strontium indate (SrIn2O4) [Pnma] by r2SCAN for the defects, against the other code's G0W0 band edges => p-type limit of EF − EV(G0W0) 1.26 eV, n-type dopability limit EC − EF (EC from one-shot GW) -0.50 eV